Within r2SCAN, infinite-layer CaFeO2 [P4/mmm] is found to have a cell volume of 47.70 Å³ and a number of atoms in the cell of 4.
Within r2SCAN+rVV10+SOC, Li2TlPBr6 [R-3] is found to have a volume of the conventional unit cell (hexagonal axes) of 866.6 Å³, a number of formula units Z of 3 and a volume per atom of 28.89 Å³.